crystal	space group	method	result
TaSiGe2	R3m	DFT (PBE)	volume of the unit cell (hexagonal axes, Z = 3) 281.0 Å³; volume per atom 23.42 Å³
HgZn5Te6	Pm, monoclinic	Stillinger-Weber (force field)	unit cell volume 350.4 Å³; number of formula units Z 1
ScAuSn	P-6m2	DFT (r2SCAN)	conventional cell volume (Z = 1) 62.08 Å³
Ba7MgSn12O32	Cm, monoclinic	r2SCANh	conventional cell volume 1669 Å³; number of formula units Z 2
TiGeO4	Pmmm	DFT (r2SCAN)	unit cell volume 118.7 Å³; number of formula units Z 2
SrAuAl	Pnma	MACE-MPA-0 (machine-learned potential)	cell volume V 289.7 Å³; number of atoms in the cell 12
TiTaNb2N4	P4mm, tetragonal	r2SCAN+D3(BJ)-ATM	conventional cell volume (Z = 1) 83.00 Å³; volume per atom 10.37 Å³
GaAlSe3	R3m, rhombohedral	r2SCAN+rVV10	unit-cell volume (hexagonal axes) 342.6 Å³; number of atoms in the cell 15; volume per atom 22.84 Å³